Calculated properties

- Ti2Sr2Sb2OF2 in I4/mmm: DFT-r2SCAN largest atomic moment 0.54 μB, magnetisation 0.00 T, size of the spin polarisation at Fermi level 0.00 %, lead of parallel spins over the best other order -30 meV per magnetic atom